Simulation summary

Within r2SCAN+rVV10, NaBaHgAs (F-43m) is found to have a ΔHf of -0.8 eV atom⁻¹.
Mg2ZnO3 (Immm) was studied in r2SCAN, where its ΔHf equals -2.5 eV atom⁻¹.
Within r2SCAN+rVV10, Cd2PbO4 (Pbam) (remark: doubtful: it includes the strain energy of another functional's geometry) is found to have a ΔHf of -1.3 eV atom⁻¹.
Within r2SCAN+rVV10, K3TaPoSe3 (R3m) is found to have a ΔHf of -1.1 eV atom⁻¹.